DFT results

crystal  space group  system  method  remark  result
Al3FeRu4  P4/mmm  -  PBEsol+DMFT  -  coefficient of the T-linear term in the electronic heat capacity 24.448 mJ/(mol K²)
a-SiO2–P2O5 (85.1 mol% SiO2, 14.9 mol% P2O5)  -  -  r2SCAN+rVV10  a learned potential made the glass; the cells have voids  lattice vibrational entropy at 300 K 1.73 k_B per atom; zero-point energy 105 meV per atom
a-Al2O3–SrO–SiO2 (41.8 mol% Al2O3, 44 mol% SrO, 14.2 mol% SiO2)  -  -  r2SCAN+rVV10  a learned potential made the glass  lattice vibrational entropy at 300 K 2.14 k_B per atom; zero-point energy 81.4 meV per atom
NiNb2Se4S2  C2/m  -  r2SCAN+rVV10  -  energy above the hull (EAH) 22 meV per atom; cohesive energy (E_coh) 4.79 eV/atom; N(EF) 0.16 per eV per atom; bare Sommerfeld coefficient 3.51 mJ/(mol K²); volumetric mass density 5.58 g/cm3
(001)-oriented NiZrSi surface  P4/nmm  t_film = 6.3 Å  PBEsol+DMFT  -  coefficient of the T-linear term in the electronic heat capacity 2.781 mJ/(mol K²)
AlY  Pm-3m  -  DFT-PBEsol  -  isotropically averaged linear thermal expansion coefficient (TEC) at 300 K 12.51 ×10⁻⁶ K⁻¹; mode-averaged Grüneisen parameter at T = 300 K 1.471; Cp (300 K) 47.94 J/(mol K); absolute entropy at 298.15 K 64.90 J/(mol K)
VSn3S7Se  P3m1  -3% biaxial strain in the (0001) plane, other dimensions held  PBEsol+DMFT  -  coefficient of the T-linear term in the electronic heat capacity 45.26 mJ/(mol K²)
Zn6Sc2Ge3  P-62m  -  DFT (r2SCAN)  -  energy above the hull (EAH) 52 meV per atom; cohesive energy (E_coh) 2.89 eV/atom; N(EF) 0.18 per eV per atom; bare Sommerfeld coefficient 4.7 mJ/(mol K²); volumetric mass density 6.29 g/cm3